VCoMg₃₀O₃₂ (P4/mmm) | r²SCAN+U | average electron effective mass 12.00 mₑ